{"formula": "KBe2(BO3)F2", "sg": "R-3c", "xc": "r2SCAN", "mean phonon frequency (K) [cm-1]": 113, "mean phonon frequency (Be) [cm-1]": 711, "mean phonon frequency (B) [cm-1]": 941, "mean phonon frequency (O) [cm-1]": 573, "mean phonon frequency (F) [cm-1]": 275}